{"compound": "TaSn₂O₂F₅", "space_group": "P1̄", "method": "r2SCAN+rVV10", "magnetic moment per formula unit [μB]": 0.00}
{"compound": "Pt₄Ce₃Ge₂Si₂", "space_group": "Immm", "method": "HSE06 hybrid DFT", "remark": "doubtful: the cells may be in different spin or electronic states, so their differences needn't come from the stated change; another spin order may be lower", "magnetic moment per formula unit [μB]": 3.44}